With r2SCAN, we obtain for tetragonal Bi$_4$Au$_4$Ca [I4/m, no. 87] a softest optical mode frequency at q = 0 (negative if unstable) of 26.14 cm^-1.
Calculations on D019 WIr3 [P63/mmc] (at 300 K) with r2SCAN yield a cubic anharmonic force as a percentage of the harmonic force at classical thermal displacements of 13, a percentage share of four-phonon interactions in the scattering of heat-conducting phonons of 19 and a Wigner coherence term as a percentage of total κ$_L$ of 1.
Calculations on monoclinic RbI$_2$Br [Cm, no. 8] with r²SCAN+rVV10 yield an electron effective mass m* of 0.91 m_0.
With r2SCAN, we obtain for hexagonal U<sub>2</sub>PdGa<sub>3</sub> [P6/mmm, #191] a crystal density of 10.57 g/cm3, an E$_{hull}$ (compound itself excluded from the hull) of 17 meV per atom, a cohesive energy E$_c$ of 4.39 eV per atom and a N(E$_F$) of 0.83 per eV per atom.
With HSE06, we obtain for trigonal MnSrCs$_2$Br$_6$ [P$\bar{3}$m1, no. 164] a maximum magnitude of the atomic-sphere moment μ(Mn) of 4.57 μ_B.
Calculations on L12 Fe$_3$Ge with PBEsol yield a crystal density of 8.67 g/cm3, an E$_{hull}$ (compound itself excluded from the hull) of 29 meV per atom and a N(E$_F$) of 0.70 per eV per atom.
Calculations on orthorhombic La$_2$BaTe$_4$ [Cmcm, no. 63] with r²SCAN+rVV10 yield a calculated band-gap energy of 1.07 eV.
With r²SCAN+rVV10, we obtain for MgTe [F-43m] a bulk modulus K of 39 GPa.
With r²SCAN-L, we obtain for tetragonal CdZnRuTi$_3$ [I4/mmm, no. 139] (remark: doubtful: it includes the strain energy of another functional's geometry) an enthalpy of formation of -0.24 eV per atom.
Calculations on rhombohedral PaCd$_3$Na$_4$O$_8$ [R$\bar{3}$m, no. 166] with r2SCAN yield an electric field gradient (EFG) V$_{zz}$ at cadmium nuclei of -6.01 ×10²¹ V/m² and a η$_Q$(Cd) of 0.63.
With r²SCAN+rVV10, we obtain for amorphous La50Al40Hf10 oxynitride with 31% N (remark: a learned potential made the glass) an electronic dielectric constant ε$_{el}$ of 4.52 and a static dielectric constant of 21.0.
Calculations on a substitutional O impurity at the F site in cubic ScF$_3$ with r²SCAN with HSE06 band edges yield a no. of unpaired e⁻ (charge +2) of 1, a no. of unpaired e⁻ (charge +1) of 2, a no. of unpaired e⁻ (charge 0) of 1 and a no. of unpaired e⁻ (charge -1) of 0.00.
Calculations on hexagonal AuZr$_3$C$_2$ [P6$_3$/mmc, no. 194] with r2SCAN yield a logarithmic volume derivative of the magnetic moment of 4.81 and a bulk modulus of 168 GPa.
With r2SCAN, we obtain for orthorhombic Na$_2$SiO$_3$ [Cmc2$_1$, no. 36] a switching energy barrier ΔE (upper limit) of 162 meV per atom, a polar double-well depth (upper bound) of 162 meV per atom, an upper limit of the intrinsic coercive field of 69.1 MV/cm and an energy difference ΔE (non-polar reference minus polar structure) of 162 meV per atom.
Calculations on SrZn(CN2)2 [Cmcm] with r2SCAN yield an electron effective mass along [100] of 0.65 m_0, an electron mass parallel to the c-axis of 0.85 m_0 and a b-axis electron effective mass of 3.6 m_0.
With r2SCAN, we obtain for FeAl [Imma] an elastic constant C$_{11}$ of 171 GPa, an elastic constant C$_{12}$ of 108 GPa, an elastic constant C$_{13}$ of 128 GPa, an elastic constant C$_{22}$ of 285 GPa, an elastic constant C$_{23}$ of 23.0 GPa and an elastic constant C$_{33}$ of 273 GPa.